r²SCAN+rVV10 run on Hg3GeSe2F6 (P-3m1) finished: effective mass of conduction electrons within the a–b plane = 0.54 m_0, me* along c = 1.1 m_0
r²SCAN+rVV10, corrected for spin-orbit coupling run on matlockite-type PbBrF finished: calculated minimum direct energy gap = 2.60 eV
r²SCAN+rVV10 run on LiInHfZrS6 (#15) finished: shear modulus μ = 25 GPa, elastic modulus (E) = 64 GPa
r2SCAN run on RuB (#187) finished: mass per unit volume = 9.24 g/cm^3, formation energy ΔEcp relative to the most competing phases = -58 meV/atom, cohesive energy = 6.60 eV atom⁻¹, total density of states (TDOS) at EF = 0.25 per eV per atom